At the DFT (r2SCAN) level, LiAlF4 (space group F-43m) shows a volume of the conventional unit cell of 537.8 Å³ and a number of formula units Z of 4.

At the Stillinger-Weber (force field) level, Cd4HgS4Te (space group Cm) shows a volume of the conventional unit cell of 529.1 Å³ and a number of formula units Z of 2.

According to TM, Ni$_{2}$MgSi$_{2}$ (space group I4/mmm) has a unit cell volume (10 atoms) of 135.9 Å³.

At the DFT (PBEsol) level, FeCo2PtN (space group P4/mmm) shows a volume of the conventional unit cell of 53.39 Å³ and a number of atoms in the cell of 5.

According to DFT (r2SCAN), In$_{9}$Ir$_{4}$Y$_{11}$ (space group Cmmm) has a volume of the conventional unit cell of 1169 Å³, a number of atoms in the cell of 48 and a volume per atom of 24.36 Å³.

At the PET-MAD-S 1.6 (machine-learned potential) level, Nb3VW2 (space group P3m1) shows a unit cell volume of 99.87 Å³ and a number of atoms in the cell of 6.

At the PET-MAD-S 1.6 (machine-learned potential) level, PbHgSeTe (space group R3m) shows a conventional cell volume (hexagonal axes) of 349.5 Å³, a number of atoms in the cell of 12 and a volume per atom of 29.12 Å³.

At the DFT (PBE) level, Ir$_{3}$PtGe$_{2}$Si$_{2}$ (space group Amm2) shows a unit-cell volume (16 atoms) of 236.5 Å³ and a volume per atom of 14.78 Å³.